{"formula": "Cs1 Gd1 Hg1 Se3", "sg": "Cmcm", "xc": "vdW-DF-cx", "Gd spin magnetic moment ms [μ_B]": 6.88}